First-principles data

DFT (LDA) predicts that KLaHfTiO6 (F-43m) has a volume of the conventional unit cell of 494.4 Å³ and a number of atoms in the cell of 40.
DFT-r2SCAN gives Li2W2P3Cl (P63/mmc) a cell volume of 245.0 Å³, a number of formula units Z of 2 and a volume per atom of 15.31 Å³.
r²SCAN+U gives Ge2VO6 (P42/mnm) a unit-cell volume (18 atoms) of 170.6 Å³ and a volume per atom of 9.480 Å³.
DFT-PBEsol predicts that MoRu7 (Cmm2) has a unit cell volume (Z = 2) of 216.8 Å³ and a volume per atom of 13.55 Å³.
rev-vdW-DF2 predicts that PbSiP2 (R3m) has a conventional cell volume (hexagonal axes) of 314.9 Å³, a number of atoms in the cell of 12 and a volume per atom of 26.24 Å³.
bond-order (force field) predicts that Cd4SeTe3 (Cm) has a conventional cell volume of 517.1 Å³ and a number of formula units Z of 2.
vdW-DF3-opt2 gives NiAs-type ScTe (P63/mmc) a unit-cell volume (4 atoms) of 100.2 Å³.
rVV10 gives C10H6Br6N2O2 (P-1) a conventional cell volume of 391.7 Å³ and a number of formula units Z of 1.
GFN1-xTB (tight binding) predicts that wurtzite AlAs (P63mc) has a volume of the conventional unit cell of 86.74 Å³ and a number of atoms in the cell of 4.
DFT-r2SCAN gives Ga3N2 (Pm) a unit cell volume of 1017 Å³ and a number of formula units Z of 16.
DFT-r2SCAN gives A-type Y2O3 a unit cell volume (Z = 1) of 67.66 Å³ and a volume per atom of 13.53 Å³.
PET-MAD-S 1.6+D3(BJ) (machine-learned potential) predicts that BiSb3Se2Te4 (Cm) has a cell volume (20 atoms) of 628.3 Å³ and a volume per atom of 31.42 Å³.
r²SCAN+rVV10 gives PbTe2 (Pa-3) a conventional cell volume (12 atoms) of 453.6 Å³ and a volume per atom of 37.80 Å³.
SevenNet-0+D3(BJ) (machine-learned potential) gives C14H20CuF12N2O2 (P2/c) a unit cell volume of 961.2 Å³ and a number of formula units Z of 2.
PET-OMat-S (machine-learned potential) predicts that Al2In2BiAs2Sb (Pmm2) has a unit cell volume (8 atoms) of 243.6 Å³ and a volume per atom of 30.45 Å³.
DFT-r2SCAN predicts that Ir2Pt6BeSi3 (F-43m) has a unit cell volume of 1413 Å³ and a number of atoms in the cell of 96.
DFT-r2SCAN gives Ba2PbO3 (C2) a conventional cell volume (24 atoms) of 496.1 Å³.
rSCAN predicts that TaFeBi (F-43m) has a volume of the unit cell of 220.2 Å³ and a number of formula units Z of 4.
DFT-r2SCAN predicts that Y3InO (Pm-3m) has a unit-cell volume (5 atoms) of 108.6 Å³ and a volume per atom of 21.73 Å³.
DFT-HSE06 gives K5CuAs2 (R-3m) a cell volume (hexagonal axes, 24 atoms) of 753.6 Å³ and a volume per atom of 31.40 Å³.
PBEsol+D3(BJ) predicts that Rb2Ba2AsSb (P4mm) has a conventional cell volume (6 atoms) of 251.8 Å³ and a volume per atom of 41.96 Å³.
PET-OMAD-S+D3(BJ) (machine-learned potential) gives 2H-WSe2 a unit-cell volume of 113.0 Å³ and a number of formula units Z of 2.
DFT-r2SCAN predicts that chalcopyrite AgGaSe2 has a unit-cell volume (Z = 4) of 398.0 Å³.
r²SCAN+D3(BJ)-ATM gives Cd2ZrO4 (Pbam) a unit cell volume of 181.2 Å³ and a number of formula units Z of 2.